Simulation summary

rhombohedral Ge2TaO6 [R-3] by r²SCAN -> density 6.37 g/cm³, energy above competing phases 80 meV/atom, cohesive energy 5.82 eV/atom
SrGa4O7 [Pmn21] by r²SCAN -> strongest Raman line 327 cm-1, strongest Raman line percent of area 22, strongest Raman line efficiency 66 ×10⁻⁹ per cm per sr, total Raman efficiency 300 ×10⁻⁹ per cm per sr, mean electronic permittivity 3.16
SrSnTe2 [P4/mmm] by r2SCAN+rVV10 -> gap slope with pressure -52.6 meV/GPa, computed gap slope with log volume 2.16 eV, computed least direct gap slope with log volume 2.16 eV, hydrostatic bulk modulus 41.1 GPa
tetragonal SrPdAuGa2 [P4/nmm] by r²SCAN -> reflectance (450 nm) 69 %, reflectance (550 nm) 74 %, reflectance (633 nm) 73 %, reflectance (650 nm) 72 %